First-principles data

barium iron tantalate (Ba2FeTaO6) [P4/mmm, No. 123] by DFT (PBEsol) (remark: not the ground state) => magnetic moment 4.19 μB/formula unit
Hg3MoO6 [Ia-3, No. 206] by r²SCAN+U => total magnetic moment 0.00 μB per formula unit
stannane (SnH4) [P-3m1, No. 164] by rev-vdW-DF2 => total magnetic moment per formula unit 0.00 μB
barium nickel fluoride (BaNiF4) [R3m, No. 160] by r2SCAN meta-GGA (remark: the magnetic order is undecided) => total spin moment 0.67 μB per formula unit
NaC4 [Pmma, No. 51] by r²SCAN+rVV10 => net magnetic moment 0.00 μB/formula unit
cobalt(II) bromide (CoBr2) [P-3m1, No. 164] by LDA (VWN) (remark: other calculations of this phase find no net moment) => magnetic moment per formula unit 3.0 μB
Li2ZnGa [F-43m, No. 216] by r2SCAN meta-GGA => total magnetic moment 0.00 μB/formula unit
LiMg2AlTe4 [I-42m, No. 121] by r²SCAN+rVV10 => magnetic moment 0.00 μB per formula unit
Ba2SrNiO4 [C2/c, No. 15] by r²SCAN+rVV10 (remark: another spin order may be lower) => total magnetic moment 2.0 μB per formula unit
PrPd2Ga3 [P6/mmm, No. 191] by r2SCAN meta-GGA (remark: 4f moments left out) => net moment per formula unit 0.00 μB
PbFe2I8 [C2/m, No. 12] by r²SCAN+U+rVV10 => magnetic moment 0.00 μB/formula unit
hexagonal antiperovskite Ba3SbN [P63/mmc, No. 194] by r2SCAN meta-GGA => total spin moment 0.00 μB per formula unit